Calculated properties

crystal & symmetry & functional & result \\
\hline
TiCrMn & I4mm & SCAN & volume of the conventional unit cell 74.16 Å³; number of formula units Z 2; volume per atom 12.36 Å³ \\
Si7Ge3CSn3 & Cm & DFT (PBE) & unit cell volume 624.8 Å³; number of atoms in the cell 28 \\
Na6Sn2S7 & C2/c & DFT (r2SCAN) & cell volume 1480 Å³; number of formula units Z 4 \\
Bi3Al3W2Se13 & P312 & HSE06+D3 & cell volume 1024 Å³; number of formula units Z 2 \\
eta-Ti3N2 & - & DFT (LDA) & unit cell volume (hexagonal axes, 15 atoms) 160.4 Å³ \\
MoAs2 & C2/m & DFT (r2SCAN) & unit cell volume (12 atoms) 203.5 Å³ \\
HfGe3Zr4N2 & Fmmm & HSE03 & unit cell volume 700.3 Å³; number of atoms in the cell 40 \\
Sn2Cd3Te5 & R-3m & DFT (PBEsol) & unit cell volume (hexagonal axes) 856.9 Å³; number of atoms in the cell 30 \\